Simulation summary

| compound | space group | system | functional | result |
|---|---|---|---|---|
| KMo2O4 | P-1 | temperature: 300 | DFT (r2SCAN) | phonon thermal conductivity along the c axis at 300 K from r2SCAN Boltzmann transport calculations 2.96 W m-1 K-1 |
| YScPt2Ga4(001) slab | Amm2 | outermost layer Sc, subsurface 2 Ga and, on the other side, outermost layer Y, subsurface 2 Ga | DFT (r2SCAN) | average surface energy 1.34 J m-2; average of the principal surface stresses (mean of both faces, tension positive) 1.0 N/m |